Computed values

(SbxBi1−x)2Se3 (x = 0.375) (space group Pnma, orthorhombic), random-alloy phase; HSE06; calculated gap bowing 0.15 eV